crystal, symmetry, system, functional, remark, result
Y₃Mg₂RhIr₂Zn, "Amm2, #38", -, r²SCAN, -, reflectivity at 450 nm 58 %; reflectivity at 550 nm 55 %; reflectivity at 633 nm 56 %; reflectivity at 650 nm 57 %
CoRu₃Ni₄, "P4/mmm, #123", cell parameters taken from CoPt₃Ni₄, TASK, -, magnetic moment per atom 1.04 Bohr magnetons per atom
MoNi5Pt6, Immm, -, r²SCAN, -, total spin mag. moment incl. SO coupling 1.93 μB per formula unit
Fd3̄m TiW (110) [bcc (110)] on Pnma CaTiO₃ (001), -, -, r2SCAN+rVV10, this method failed a lab check: work of separation, work of separation 2.26 J/m2